DFT results

formula  space group  method  result
Ga2PSb  Pmc21  PBEsol+D3(BJ)  conventional cell volume 188.6 Å³; number of formula units Z 2
GdPtCu2Zn2  Imm2  r²SCAN+rVV10  unit cell volume 178.6 Å³; number of atoms in the cell 12
Pd2InGaSn2  P-4m2  r2SCAN  cell volume 126.5 Å³; number of formula units Z 1; volume per atom 21.08 Å³
KHI2  I4/mcm  sX-LDA  conventional cell volume (16 atoms) 505.8 Å³; volume per atom 31.61 Å³
In5BiSe  P3  r²SCAN+rVV10  volume of the unit cell (Z = 9) 1807 Å³
Ca3In2Sn  Cmmm  r2SCAN  unit cell volume (Z = 2) 340.1 Å³; volume per atom 28.34 Å³
NaIn2PaSe4  P2/m  r²SCAN+rVV10  volume of the unit cell (8 atoms) 224.0 Å³; volume per atom 28.00 Å³
Co2Cu2In2BiSb  Pm  vdW-DF3-opt2  volume of the unit cell 137.8 Å³; number of formula units Z 1
Pt5Al  P4/mmm  EAM (force field)  volume of the conventional unit cell (Z = 1) 90.67 Å³
Mg3Ti3C2O4  P-3m1  PBEsol  conventional cell volume 115.8 Å³; number of formula units Z 1
SrHfSi2O7  Cmcm  r²SCAN+D3(BJ)  unit cell volume 563.3 Å³; number of formula units Z 4
Cu2CdGeS2Te2  C2  r2SCAN  unit cell volume 382.3 Å³; number of atoms in the cell 16